Calculated properties

## γII-FeLi₂O₄Si
r²SCAN+U results
density: 3.21 g/cm³
energy above competing phases: 6 meV/atom